r²SCAN gives Fe₅Co₄Ni (P4/m, tetragonal) a volume of the unit cell (10 atoms) of 114.6 Å³.

GGA-PBEsol gives Ta₃Mn (P4/mmm, tetragonal) a cell volume of 63.22 Å³, a number of atoms in the cell of 4 and a volume per atom of 15.80 Å³.

r²SCAN predicts that BaGa2As2O7 (R32) has a conventional cell volume (hexagonal axes) of 622.6 Å³ and a number of atoms in the cell of 36.

r2SCAN+U predicts that LiFeSi₄O₁₀ (P2/c, monoclinic) has a unit-cell volume (32 atoms) of 445.4 Å³.